1. SnMoS4, 2D sheet, under an in-plane biaxial strain of +1.6%: PBEsol+DMFT largest paramagnetic-state d-shell local moment at long times 0.111 μB, largest instantaneous d-electron local moment 1.773 μB
2. Ca(AsF6)F (P-1): HSE06 electronic part of the relative permittivity (ε_el) 2.05, refractive index 1.43, birefringence Δn 0.015, reflectance in the transparent region below the gap 0.032, α_e 7.00 Å³ per formula unit
3. orthorhombic TeF6: r²SCAN+rVV10 B_0 14 GPa
4. rhombohedral PbHfO3 (No. 148): G0W0+BSE lowest direct exciton binding energy 0.637 eV, photon energy of the first optically allowed exciton resonance 4.511 eV, index of refraction at 589 nm (excitons included) 2.232
5. orthorhombic C4H9NO3 (No. 19): r²SCAN+rVV10 shifted to the HSE06 gap n_a(589 nm) 1.55, n_b(589 nm) 1.62, real part of the refractive index for E ∥ c at 589 nm 1.52
6. monoclinic Pb2Np3S8 (No. 12): r²SCAN+rVV10 electron effective mass along c 8.3 m_0, m_e*[010] 13 m_0
7. monoclinic BiSnBS4 (No. 4): r²SCAN+rVV10 ω_max 899 cm^-1, maximum longitudinal phonon frequency at the Gamma point 899 cm^-1, average phonon frequency ⟨ω⟩ 251 cm^-1, T_D derived from the average phonon frequency 481 K, largest gap in the phonon spectrum 392 cm^-1, energy of zero-point lattice vibrations 46.7 meV per atom
8. BaIr4S8 (C2/m), electrons: HSE06+SOC Seebeck coefficient S at T = 900 K and doping concentration 1e+18 cm⁻³ -732 μV K⁻¹, Seebeck coefficient S at T = 900 K and doping concentration 1e+19 cm⁻³ -534 μV K⁻¹, Seebeck coefficient S at T = 900 K and doping concentration 1e+20 cm⁻³ -337 μV K⁻¹, Seebeck coefficient S at T = 900 K and doping concentration 1e+21 cm⁻³ -142 μV K⁻¹
9. monoclinic MoO2 (100) on trigonal GeO2 (10-10): r²SCAN+rVV10 shortest nearest-neighbour distance across the interface 1.76 Å
10. Tb(SeO3)Cl (Pnma), at 300 K: r²SCAN κ-weighted median phonon group velocity for transport along the most conductive direction 2.3 km s⁻¹, median relaxation time of heat-carrying phonons along the highest-κ direction 6.2 ps
11. LuInO3 (Pnma): r²SCAN C11 352 GPa, C12 140 GPa, C13 129 GPa, C22 169 GPa, C23 123 GPa, C33 280 GPa
12. Fe15Ir (Pm-3m): r²SCAN volume scaling exponent of the magnetic moment 0.52, bulk modulus 191 GPa
13. chalcopyrite CdSnAs2, neutral vacant Sn site, Sn-rich: r²SCAN+rVV10 (remark: ends as As on Sn's site beside a vacancy of As) formation energy 1.96 eV
14. orthorhombic SrCa2RhO5 (No. 71): r²SCAN DOS effective mass m_d* of the conduction band 6.6 m_0, conduction band effective density of states N_c at room temperature 4.3e+20 per cm³, energy separation to the next conduction band of the same spin 0.06 eV, hole effective mass 7.5 m_0, effective hole mass for density of states calculations 11 m_0, valence band effective density of states N_v at room temperature 9.7e+20 per cm³
15. tetragonal Cr2CoB2 (No. 127): r²SCAN d_NN(B–B) 1.79 Å, nearest-neighbour bond length d(Co–B) 2.20 Å, nearest-neighbour bond length d(Cr–B) 2.20 Å
16. Y4Ga2O (I4/mmm): r²SCAN Im ε_inter at ħω = 0.5 eV 23, Im ε_inter at ħω = 0.75 eV 33, Im ε_inter at ħω = 1 eV 34, Im ε_inter at ħω = 1.25 eV 32, Im ε_inter at ħω = 1.5 eV 27, Im ε_inter at ħω = 2 eV 15